We ran PET-MAD-S 1.6 (machine-learned potential) on ZnCd₂Ge₃As₆ (C2) and found that its shear modulus (Hill average) is 29.79 GPa, its Young's modulus (Hill average) is 77.05 GPa, its highest zone-centre vibration of the computed cell is 270.0 cm⁻¹, its energy of mixing from ZnGeAs2 and CdGeAs2 in the P-4m2 structure is 9.196 meV/atom, its Poisson's ratio (Hill average) is 0.293 and its longitudinal speed of sound in a polycrystal is 4.335 km/s.

When K₄NiSb₂S₈ (P1̄) is calculated with DFT-PBEsol, the shear modulus (Hill average) is 6.06 GPa, the Young's modulus (Hill average) is 15.73 GPa, the Poisson's ratio (Hill average) is 0.298, the longitudinal speed of sound in a polycrystal is 2.721 km/s and the transverse speed of sound in a polycrystal is 1.459 km/s.

We ran MACE-MPA-0 (machine-learned potential) on NbMoAs4 (P2/c) (2 + 2 superlattice) and found that its shear modulus (Hill average) is 77.97 GPa, its Young's modulus (Hill average) is 198.2 GPa, its Poisson's ratio (Hill average) is 0.271, its longitudinal speed of sound in a polycrystal is 5.677 km/s, its transverse speed of sound in a polycrystal is 3.181 km/s and its elastic Debye temperature is 405.6 K.

We ran EAM (force field) on NiAlCu₂ (I4̄m2) and found that its shear modulus (Hill average) is 21.95 GPa, its Young's modulus (Hill average) is 60.02 GPa, its elastic constant C11 is 90.29 GPa, its elastic constant C12 is 56.77 GPa, its elastic constant C13 is 78.42 GPa and its elastic constant C33 is 100.9 GPa.

We ran DFT-PBEsol on NaMgBi (R3̄m) and found that its shear modulus (Hill average) is 16.92 GPa, its Young's modulus (Hill average) is 42.10 GPa, its elastic constant C11 is 53.73 GPa, its elastic constant C12 is 17.86 GPa and its elastic constant C13 is 14.28 GPa.

When CuGaGe3 (P3121) is calculated with PET-OMat-S (machine-learned potential), the shear modulus (Hill average) is 21.65 GPa, the Young's modulus (Hill average) is 57.87 GPa, the elastic constant C11 is 87.01 GPa, the elastic constant C12 is 44.80 GPa, the elastic constant C13 is 42.88 GPa and the elastic constant C33 is 96.43 GPa.

When zinc silicon nitride (R3m) is calculated with PET-MAD-S 1.6 (machine-learned potential), the shear modulus (Hill average) is 99.22 GPa, the Young's modulus (Hill average) is 252.7 GPa, the elastic constant C11 is 348.7 GPa, the elastic constant C12 is 113.4 GPa, the elastic constant C13 is 95.03 GPa and the elastic constant C33 is 368.7 GPa.

We ran PET-OMAD-S (machine-learned potential) on Pd₂Si₃ (P6₃/mmc) and found that its shear modulus (Hill average) is 37.73 GPa, its Young's modulus (Hill average) is 104.2 GPa, its elastic constant C11 is 185.8 GPa, its elastic constant C12 is 135.7 GPa, its elastic constant C13 is 109.2 GPa and its elastic constant C33 is 245.6 GPa.